First-principles data

* CrCo2Zn3 (Cmmm): DFT (PBEsol) (remark: another spin order may be lower) total spin moment 4.83 μB per formula unit
* H3Lu3SeTe2 (P3m1): vdW-DF-cx total spin moment 0.00 μB per formula unit
* Ag2F2SSeSr2 (Pmma): r2SCAN+rVV10 total spin moment 0.00 μB per formula unit
* CdCo3N (Pm-3m): r2SCAN meta-GGA total spin moment 3.76 μB per formula unit
* Be2CoCuO4 (R3m): r2SCAN+U total spin moment 0.00 μB per formula unit
* HfCo4As2 (P42/mnm): HISS (remark: other calculations of this phase find no net moment) total spin moment 6.07 μB per formula unit
* Co4MoNbNi2 (Cmmm): r2SCAN meta-GGA (remark: another spin order may be lower) total spin moment 1.03 μB per formula unit
* FeGeNi2 (Fm-3m): HSEsol (remark: other calculations of this phase find no net moment) total spin moment 3.64 μB per formula unit
* C5Hf6Hg4 (P-3m1): r2SCAN meta-GGA total spin moment 0.00 μB per formula unit
* Y3Co5 (Cmcm): DFT (PBE) total spin moment 0.00 μB per formula unit
* Al4MoTi (F222): DFT-LDA total spin moment 0.00 μB per formula unit
* Gd2Ir3LaMg3 (Amm2): r2SCAN meta-GGA total spin moment 0.00 μB per formula unit
* S4Sc2Sr (Cmcm): r2SCAN+rVV10 total spin moment 0.00 μB per formula unit
* AlMn2Nb (Fm-3m): DFT (PBE) total spin moment 1.99 μB per formula unit
* N13Sc12Zn (I4/m): r2SCAN meta-GGA total spin moment 0.43 μB per formula unit
* scandium niobate (P2_12_12): r2SCAN meta-GGA total spin moment 0.00 μB per formula unit
* Al4CuLi3O24Si8 (P2): r2SCAN meta-GGA total spin moment 0.00 μB per formula unit
* rhombohedral bismuth telluride (R-3m): optB86b-vdW total spin moment 0.00 μB per formula unit
* La2NI2Br (Ibam): r2SCAN meta-GGA total spin moment 0.00 μB per formula unit
* Ni4In (Imma): r2SCAN meta-GGA (remark: another spin order may be lower) total spin moment 1.54 μB per formula unit
* F8Tl2Zn3 (C2/m): r2SCAN+rVV10 total spin moment 0.00 μB per formula unit
* Mn2O4Y (P2_1/m): r2SCAN meta-GGA total spin moment 0.00 μB per formula unit
* zircon dysprosium vanadate: r2SCAN+SOC (remark: other calculations of this phase find no net moment) total spin moment 4.96 μB per formula unit
* CoFeSb2Ti2 (R3m): DFT-LDA total spin moment 0.90 μB per formula unit